Calculations on ordered ZnTe0.5S0.5 in Cm, monoclinic with r²SCAN yield a largest component of the Pockels tensor of 3.08 pm/V, a maximum electro-optic figure of merit n³r of 54.6 pm/V and a highest n³r normalized by the relative permittivity in the field direction of 5.54 pm/V.
With r2SCAN+rVV10, we obtain for VSbO2F6 in P-1, triclinic an elastic constant C44 of 12.5 GPa, an elastic constant C55 of 15.3 GPa, an elastic constant C66 of 17.3 GPa, an elastic constant C14 of 0.6 GPa, an elastic constant C15 of -0.1 GPa and an elastic constant C16 of -4.4 GPa.